First-principles data

manganese chromium oxide Mn2CrO6 in P21/c; r2SCAN+U; largest site-resolved magnetic moment 2.54 Bohr magnetons; saturation magnetic polarisation Js 0.00 T; energy change from FM to the most stable non-FM ordering -12.2 meV per magnetic atom
potassium manganese chromium fluoride KMnCrF6 in F-43m; r2SCAN; largest site-resolved magnetic moment 4.18 Bohr magnetons; saturation magnetic polarisation Js 0.73 T; energy change from FM to the most stable non-FM ordering 11 meV per magnetic atom
Mn2SbTe in P-6m2; r2SCAN (remark: the magnetic order is undecided); largest site-resolved magnetic moment 4.21 Bohr magnetons; saturation magnetic polarisation Js 0.00 T; magnitude of the spin polarisation P at the Fermi energy 0.0 %; energy change from FM to the most stable non-FM ordering -2 meV per magnetic atom
SrEuF4 in P4/mmm; r2SCAN (remark: the magnetic order is undecided); largest site-resolved magnetic moment 6.79 Bohr magnetons; saturation magnetic polarisation Js 0.84 T; energy change from FM to the most stable non-FM ordering 0.0 meV per magnetic atom
lithium manganese osmium oxide Li2MnOsO6 in R3; r2SCAN (remark: the magnetic order is undecided); largest site-resolved magnetic moment 2.48 Bohr magnetons; saturation magnetic polarisation Js 0.00 T; magnitude of the spin polarisation P at the Fermi energy 0.0 %; energy change from FM to the most stable non-FM ordering -3.2 meV per magnetic atom
ReMnSr2O6 double perovskite; r2SCAN+U; largest site-resolved magnetic moment 4.14 Bohr magnetons; saturation magnetic polarisation Js 0.36 T; magnitude of the spin polarisation P at the Fermi energy 100 %; energy change from FM to the most stable non-FM ordering 50 meV per magnetic atom [lab value: saturation moment per atom = 0.28 μB (double perovskite, 4.2 K, at 5 T)]
Cr2RbPS in I4mm; r2SCAN; largest site-resolved magnetic moment 2.91 Bohr magnetons; saturation magnetic polarisation Js 0.00 T; magnitude of the spin polarisation P at the Fermi energy 0.0 %; energy change from FM to the most stable non-FM ordering -123 meV per magnetic atom
V2Li5Si2O10 in Pmm2; r2SCAN+U; largest site-resolved magnetic moment 1.45 Bohr magnetons; saturation magnetic polarisation Js 0.00 T; energy change from FM to the most stable non-FM ordering -1 meV per magnetic atom